{"formula": "FeNbTe3", "sg": "P21/m", "case": "at 600 K", "xc": "r2SCAN+rVV10", "median speed of heat-carrying phonons along the highest-κ direction [km/s]": 1.4, "median relaxation time of heat-carrying phonons along the highest-κ direction [ps]": 7.8}
{"formula": "K2SiAs2", "sg": "Ibam", "case": "at 600 K", "xc": "r2SCAN+rVV10", "median group velocity of heat-carrying phonons along the direction of lowest thermal conductivity [km/s]": 1.5, "median lifetime of phonons carrying heat along the worst-conducting direction [ps]": 3.5}
{"formula": "CuInO(PO4)", "sg": "Pnma", "case": "at 600 K", "xc": "r²SCAN", "median heat-carrier speed [km/s]": 2.8}
{"formula": "orthorhombic cobalt chromium selenide CoCrSe2", "sg": "Pmm2", "case": "at 300 K", "xc": "r2SCAN+rVV10", "median speed of heat-carrying phonons along the highest-κ direction [km/s]": 1.9, "median relaxation time of heat-carrying phonons along the highest-κ direction [ps]": 28}
{"formula": "tetragonal TlSe", "case": "at 300 K", "xc": "r2SCAN+rVV10", "median speed of heat-carrying phonons along the highest-κ direction [km/s]": 1.2, "median relaxation time of heat-carrying phonons along the highest-κ direction [ps]": 2.6}
{"formula": "monoclinic RhSbSe4", "sg": "C2/m", "case": "at 600 K", "xc": "r2SCAN+rVV10", "median group velocity of heat-carrying phonons along the direction of lowest thermal conductivity [km/s]": 1.2, "median lifetime of phonons carrying heat along the worst-conducting direction [ps]": 40}
{"formula": "monoclinic sodium yttrium scandium selenide Na3Y2ScSe6", "sg": "C2/m", "case": "at 600 K", "xc": "r2SCAN+rVV10", "median group velocity of heat-carrying phonons along the direction of lowest thermal conductivity [km/s]": 1.1, "median lifetime of phonons carrying heat along the worst-conducting direction [ps]": 4.5}
{"formula": "trigonal calcium manganese sulfide CaMn8S16", "sg": "P-3m1", "case": "at 600 K", "xc": "r2SCAN+rVV10", "median group velocity of heat-carrying phonons along the direction of lowest thermal conductivity [km/s]": 1.8, "median lifetime of phonons carrying heat along the worst-conducting direction [ps]": 12}
{"formula": "NaY(SO4)2", "sg": "P21/m", "case": "at 300 K", "xc": "r²SCAN", "median speed of heat-carrying phonons along the highest-κ direction [km/s]": 2.0, "median relaxation time of heat-carrying phonons along the highest-κ direction [ps]": 4.2}
{"formula": "suredaite (PbSnS3)", "case": "at 300 K", "xc": "r2SCAN+rVV10", "median group velocity of heat-carrying phonons along the direction of lowest thermal conductivity [km/s]": 1.2, "median lifetime of phonons carrying heat along the worst-conducting direction [ps]": 29}
{"formula": "hexagonal KAs4O6I", "sg": "P6/mmm", "case": "at 300 K", "xc": "r2SCAN+rVV10", "median speed of heat-carrying phonons along the highest-κ direction [km/s]": 2.5, "median relaxation time of heat-carrying phonons along the highest-κ direction [ps]": 1.9}
{"formula": "trigonal rubidium vanadium oxide Rb3V5O14", "sg": "P31m", "case": "at 300 K", "xc": "r²SCAN", "median heat-carrier speed [km/s]": 2.1}